Computed values

hybrid DFT (HSE06) run on Sc6MoO12 [R-3], antisite Mo on the Sc sublattice (MoSc) (remark: further charges may be stable) finished: transition level above valence band (+3/+2) = 2.76 eV, transition level below conduction band (+3/+2) = 1.03 eV, transition level above valence band (+2/+1) = 3.07 eV, transition level below conduction band (+2/+1) = 0.73 eV
DFT (r2SCAN) run on Cu3VTe3S [R3m], (02-21) face, top layer V, then TeS finished: work function = 4.34 eV
DFT (LDA) run on NbSbO5 [P4/n] finished: hole mass (harmonic mean over directions) = 3.200 m_e
hybrid DFT (HSE06) run on OsC3O3I2 [C2/m] finished: theoretical least direct gap = 3.01 eV, theoretical band gap with spin-orbit coupling = 2.68 eV, theoretical least direct gap with spin-orbit coupling = 2.78 eV
DFT (r2SCAN) run on Ba2Au3In4Sb [P-4m2] finished: reflectance (450 nm) = 55 %, reflectance (550 nm) = 54 %, reflectance (633 nm) = 55 %, reflectance (650 nm) = 55 %
DFT (r2SCAN) run on Be2HgZn2Se5 [R3m], ε_[11-20] = +1.5%, uniaxial finished: hole mass (harmonic mean over directions) = 0.477 m_e, energy relative to the unstrained cell = 1.080 meV/atom, uniaxial stress, positive in tension = 1.100 GPa
r²SCAN+rVV10 with HSE06 band edges run on Sr3In2P4 [Pnnm], O on P's site, site 4g at 0.24 0.57 0, in the growth that favours it most finished: formation energy with Fermi level at valence band top (charge +1) = 0.89 eV, formation energy with Fermi level at valence band top (charge -1) = 2.93 eV
DFT (r2SCAN) run on MgGa [I4_1/a] finished: shear modulus = 23.1 GPa, Young's modulus = 61.0 GPa, Poisson ratio = 0.32, density = 4.12 g/cm³, hydrostatic bulk modulus = 56.9 GPa, universal anisotropy index = 2.0
DFT (r2SCAN) run on Ba2PdCuP2 [P-6m2] (remark: metallic, and in good metals electrons carry most of the heat) finished: electronic thermal conductivity by Wiedemann Franz at 300 K = 23 W/(m K), bulk over shear modulus = 1.88, longitudinal sound speed = 4.46 km/s, transverse sound speed = 2.49 km/s, mean sound speed = 2.77 km/s, Debye temperature = 286 K, minimum lattice thermal conductivity = 0.63 W/(m K)
DFT (r2SCAN) run on Ca2Au3Si [Cm] finished: plasma frequency = 3.59 eV, rms Fermi velocity = 5.29 ×10⁵ m/s, resistivity times mean free path = 22.0 ×10⁻¹⁶ Ω m², lowest plasma frequency = 3.14 eV, highest plasma frequency = 3.92 eV, resistivity times mean free path along best axis = 19.1 ×10⁻¹⁶ Ω m²
HSE06 + spin-orbit coupling run on Bi2Sb2S3 [R-3m], mobile electrons finished: highest power factor over relaxation time (300 K) = 16 ×10¹⁰ W/(m K² s), highest power factor over relaxation time (600 K) = 40 ×10¹⁰ W/(m K² s), highest power factor over relaxation time (900 K) = 57 ×10¹⁰ W/(m K² s)
r²SCAN shifted to the HSE06 gap run on AgCuVO4 [I-4] finished: theoretical onset above band gap = 0.25 eV, onset of direct absorption at 10 per μm = 2.61 eV, direct absorption at 589 nm = 0.00 per μm, efficiency of an ideal solar cell 0.5 μm thick by direct absorption = 9.1 %